HSE gives Rb15Ga(BF4)Br9Cl6 in No. 160 a calculated Eg (direct) of 5.12 eV and a calculated Eg^SOC of 5.03 eV.
r2SCAN+rVV10 predicts that C12H16CoN6O2S2 in No. 2 has a shear modulus of 6.0 GPa, an E-modulus of 15.8 GPa, a transverse contraction ratio of 0.31, a ρ of 1.64 g cm⁻³, a bulk modulus under hydrostatic loading of 13.4 GPa and a universal elastic anisotropy index of 4.5.